r2SCAN+rVV10 run on ZnSb₂F₈ in C2/m, No. 12 finished: in-plane electron effective mass = 0.91 m₀, me* (DOS) = 2.2 m₀, effective density of states at the conduction band edge at 300 K = 8.3e+19 cm^-3, energy separation to the next conduction band = 0.96 eV, hole effective mass = 2.0 m₀, in-plane mh* = 1.5 m₀
r2SCAN+rVV10 run on I-42m NiSi3P4(102) on Pca21 HfO2(110) finished: work of separation (WoS) = 1.91 J/m^2, shortest distance across the interface = 1.66 Å, interface dipole = 2.19 eV